Ti4Y2Ba6O17 (P6_3/mmc, #194)
functional: HSE
theoretical E_g^dir: 4.35 eV
bandgap calculated with spin–orbit coupling (SOC): 4.35 eV

Al3Ir (P6_3/mmc, #194), As_Ir defect, doped with 5.56% arsenic
functional: LDA
electronic DOS in a window of about ±0.4 eV centered on the Fermi energy: 0.211 states/eV per atom